Calculated properties

## MnCo3Ge2 [P-3m1]
DFT-r2SCAN results
lead of the lowest order, collinear or not, over parallel spins: 0.0 meV per magnetic atom